Calculated properties

Crystal & Symmetry & Functional & Remark & Result \\
\hline
Ti6CrCo5 & Cmmm & GGA-PBEsol & - & magnetic moment 2.09 μB/formula unit \\
Pt2Ni2Pd & Cm & GGA-PBEsol & another spin order may be lower & total magnetic moment per formula unit 2.41 μB \\
ScNiAs & P63mc & r²SCAN & - & magnetic moment per formula unit 0.00 μB \\
MgHgTe2 & I-42d & HSE & - & net moment 0.00 μB/formula unit \\
L12 MnPt3 & Pm-3m & AM05 & - & net moment 4.24 μB/formula unit \\
Ba2ScTiO6 & Fm-3m & vdW-DF-cx & - & magnetic moment 0.07 μB/formula unit \\
Ba2ZnSb2 & Ibam & r²SCAN+rVV10 & - & total moment μ_tot 0.00 μB per formula unit \\
iron monochloride & F-43m & r²SCAN+U+rVV10 & - & magnetic moment per formula unit 0.00 μB \\
Os3Ir & P63/mmc & r²SCAN & - & net magnetic moment 0.00 μB/formula unit \\
AlTi4Si2N8 & R3m & GGA-PBEsol & - & magnetic moment 0.00 μB/formula unit \\
Lu12Cr2Sn3 & I4/mmm & GGA-PBE & - & total moment μ_tot 0.00 μB per formula unit \\
GdCdGa & P63/mmc & PBEsol+SOC & another spin order may be lower & total moment μ_tot 7.35 μB per formula unit \\
V2RuFe & P4/mmm & GGA-PBE & - & net moment per formula unit 1.34 μB \\
Ru3Co3Pt2Ni2 & P4mm & r²SCAN & another spin order may be lower & magnetic moment 6.31 μB per formula unit \\
BaCaTh10P12 & P63/mmc & r²SCAN & - & total moment μ_tot 0.00 μB per formula unit \\
BiSF & R3m & HSE06+D3 & - & magnetic moment per formula unit 0.00 μB \\
Rb3Ta2As4O12I & R-3 & r²SCAN & - & total spin moment per formula unit 0.00 μB \\
GaNb3O9 & Pmc21 & r²SCAN & - & magnetic moment 0.00 μB/formula unit \\
IrWO6 & P21/c & r²SCAN & - & magnetic moment 0.00 μB/formula unit \\
Mn(OH)2·2H2O & C2/m & r²SCAN+rVV10 & - & magnetic moment 3.00 μB per formula unit \\
M′-neodymium tantalate & - & GGA-PBEsol & other calculations of this phase find no net moment & net magnetic moment 3.0 μB/formula unit \\
L10 NiPd & - & GGA-PBE & - & net magnetic moment 1.10 μB per formula unit \\
α-sodium monouranate & - & r²SCANh & - & net magnetic moment 0.00 μB/formula unit \\
Sc5Te & P4/mmm & r²SCAN+rVV10 & the magnetic order is undecided & net magnetic moment 0.32 μB per formula unit \\